Computed values

Calculations on BIrRh (Fdd2) with DFT-r2SCAN yield a ΔE_hull of 39 meV atom⁻¹, an atomization energy per atom of 6.50 eV atom⁻¹, a density of states at the Fermi level of 0.89 per eV per atom, a γ_band of 6.30 mJ/(mol K²), a density of 14.08 g cm⁻³ and a formation enthalpy with spin-orbit coupling of -0.243 eV atom⁻¹.

Calculations on Br9Cs3RbSc2 (P-3m1) with r²SCAN+rVV10 yield a ΔE_hull of 51 meV atom⁻¹, an atomization energy per atom of 3.63 eV atom⁻¹, a density of states at the Fermi level of 0.22 per eV per atom, a γ_band of 8.0 mJ/(mol K²) and a density of 3.85 g cm⁻³.

Calculations on Ga2Ge4La3 (C2/m) with DFT-r2SCAN yield a ΔE_hull of 31 meV atom⁻¹, an atomization energy per atom of 4.46 eV atom⁻¹, a density of states at the Fermi level of 0.38 per eV per atom, a γ_band of 8.01 mJ/(mol K²) and a density of 6.55 g cm⁻³.

Calculations on Y6IrSi2 (P-62m) with DFT-r2SCAN yield a ΔE_hull of 64 meV atom⁻¹, an atomization energy per atom of 5.24 eV atom⁻¹, a density of states at the Fermi level of 0.55 per eV per atom, a γ_band of 11.70 mJ/(mol K²), a density of 5.74 g cm⁻³ and a formation enthalpy with spin-orbit coupling of -0.667 eV atom⁻¹.

With DFT-r2SCAN, we obtain for AgPd6Zn (P4/mmm) a ΔE_hull of 20 meV atom⁻¹, an atomization energy per atom of 3.80 eV atom⁻¹, a density of states at the Fermi level of 1.03 per eV per atom, a γ_band of 19.44 mJ/(mol K²) and a density of 11.26 g cm⁻³.

Calculations on La4MgPd15 (P4/mmm) with DFT-r2SCAN yield a ΔE_hull of 12 meV atom⁻¹, an atomization energy per atom of 4.69 eV atom⁻¹, a density of states at the Fermi level of 0.45 per eV per atom, a γ_band of 21.4 mJ/(mol K²) and a density of 10.09 g cm⁻³.

Calculations on Ti4MnPd15 (P4/mmm) with DFT-r2SCAN yield a ΔE_hull of 0.0 meV atom⁻¹, an atomization energy per atom of 4.79 eV atom⁻¹, a density of states at the Fermi level of 0.22 per eV per atom, a γ_band of 10.6 mJ/(mol K²) and a density of 10.34 g cm⁻³.

With DFT-r2SCAN, we obtain for Tb3Au3Ga8 (Immm) (remark: 4f levels left out) a ΔE_hull of 39 meV atom⁻¹, a density of states at the Fermi level of 0.23 per eV per atom, a γ_band of 7.6 mJ/(mol K²), a density of 10.32 g cm⁻³ and a formation enthalpy with spin-orbit coupling of -0.618 eV atom⁻¹.

With DFT-r2SCAN, we obtain for Ba2Ca3Sr6 (Immm) a ΔE_hull of 78 meV atom⁻¹, an atomization energy per atom of 1.85 eV atom⁻¹, a density of states at the Fermi level of 0.90 per eV per atom, a γ_band of 23.3 mJ/(mol K²) and a density of 2.45 g cm⁻³.

Calculations on Ba3Pd7In2 (R-3m) with DFT-r2SCAN yield a ΔE_hull of 46 meV atom⁻¹, an atomization energy per atom of 3.93 eV atom⁻¹, a density of states at the Fermi level of 0.39 per eV per atom, a γ_band of 11.0 mJ/(mol K²) and a density of 8.75 g cm⁻³.

Calculations on CaRu2 (Cmcm) with DFT-r2SCAN yield a ΔE_hull of 68 meV atom⁻¹, an atomization energy per atom of 4.82 eV atom⁻¹, a density of states at the Fermi level of 1.03 per eV per atom, a γ_band of 7.29 mJ/(mol K²) and a density of 7.61 g cm⁻³.

With DFT-r2SCAN, we obtain for InO6Ru2 (P-3m1) a ΔE_hull of 78 meV atom⁻¹, an atomization energy per atom of 4.79 eV atom⁻¹, a density of states at the Fermi level of 0.31 per eV per atom, a γ_band of 6.57 mJ/(mol K²) and a density of 6.32 g cm⁻³.